Computed values

r2SCAN+rVV10 with independent particles and HSE06's gap, where absorption reaches 1 per μm gives InOI (space group Pmmn) (remark: by direct transitions alone, 0.39 eV above the indirect gap) a photon energy at which absorption reaches 1 per μm of 2.47 eV.
GGA-PBEsol predicts that HfZr2CN2 (space group I4mm) has a lattice constant a of 3.227 Å, a lattice constant c of 13.79 Å, a density of 9.276 g/cm³ and a mean distance to the nearest neighbour of 2.267 Å.
r²SCAN gives SrVN2 (space group P4/nmm) a density of 4.97 g/cm³.
r²SCAN predicts that HfZr2N3 (space group Immm) has a net magnetic moment of 0.00 μB/atom.
GGA-PBEsol predicts that BeZnS2 (space group P-4m2) (+0.5% uniaxial deformation along [100]) has a hole mass (harmonic mean over directions) of 0.432 m_e, a shear modulus (Hill average) of 46.53 GPa, a Young's modulus (Hill average) of 118.5 GPa, an energy relative to the unstrained cell of 0.090 meV/atom and a uniaxial stress, positive in tension of 0.599 GPa.
GGA-PBEsol gives HfMoC (space group P3m1) a phonon-limited resistivity at 300 K of 113.0 μΩ cm.
GGA-PBE predicts that a sheet of InSe (remark: without LO-TO splitting) has a highest zone-center phonon frequency of 219 cm-1.
r²SCAN predicts that GdHfRu6B4 (space group Pmmm) has a shear modulus of 109 GPa and a Young's modulus of 285 GPa.
GGA-PBEsol predicts that rock-salt ZrC (+3% biaxial strain in (001), no Poisson relaxation) has a lowest optical phonon at the zone centre (negative if imaginary) of 356.1 cm⁻¹, a resistivity from phonons at 300 K (in the basal plane) of 22.72 μΩ cm, a resistivity from phonons at 300 K (along c) of 20.21 μΩ cm, an electron-phonon coupling constant λ of 0.214 and an electrons' mean free path at 300 K of 16.34 nm. Experiment gives unstrained ZrC (Fm-3m) a resistivity of 63.3 μΩ cm (298 K, conductivity) and a resistivity of 68 μΩ cm.
phonons alone in PBEsol, at 300 K gives VRuOsGa (space group F-43m) a mean free path of electrons at 300 K of 11.8 nm.
r²SCAN predicts that CsKSn2O3 (space group Cm) has a net magnetic moment of 0.00 μB/atom.
r²SCAN gives SrNi2As2 (space group P4/nmm) a density of 6.85 g/cm³, an energy above competing phases of 27 meV/atom, a cohesive energy of 4.07 eV/atom and a states at Fermi level of 0.65 per eV per atom.
r²SCAN gives VCo (space group Pm-3m) a net magnetic moment of 0.98 μB/atom.
r2SCAN+rVV10 predicts that Ge2P2Se6 (space group R-3) has a net magnetic moment of 0.00 μB/atom.
r2SCAN+U gives Co2F7 (space group Cmcm) a density of 3.66 g/cm³ and an energy above competing phases of 41 meV/atom.
WC predicts that LiYS2 (space group R-3m) has a hole mass (harmonic mean over directions) of 0.857 m_e.
r²SCAN predicts that ZnMn4S5 (space group Imm2) has a net magnetic moment of 0.00 μB/atom.
r2SCAN+rVV10 gives ordered Ba0.5Sr0.5CaSn (space group P4mm) a net magnetic moment of 0.00 μB/atom.
PBE+D3(BJ) gives an isolated sheet of BiSbTe3 (space group R3m) (3 ML) a cleavage energy of 0.47 J/m2.
GGA-PBEsol gives YSc2N3 (space group P-3m1) a volume of 12.2 Å³/atom.
the Bethe-Salpeter equation (on r2SCAN's bands) gives LiGaCl4 (space group P21/c) a binding energy of the lowest singlet exciton by the Bethe-Salpeter equation of 1.654 eV, a height of the first bright exciton above the lowest singlet of 150 meV, a separation of the lowest singlet from the first that isn't dark of 13 meV, a total oscillator strength of the first bright exciton of 0.14 per nm³, a best-polarised oscillator strength of the first bright exciton of 0.4 per nm³ and a height of the lowest singlet exciton above the lowest triplet of 369.8 meV.
GGA-PBEsol predicts that Ba2PbHfO6 (space group R-3) has a formation energy of -2.60 eV/atom.
r2SCAN+rVV10 gives LaNbF7 (space group Pmmn) a formation energy of -3.79 eV/atom.
revTPSS predicts that hexagonal close-packed La (-2.25% biaxial strain in (10-10), no Poisson relaxation) has a density of states within about 0.2 eV of the Fermi level of 1.754 states/eV per atom.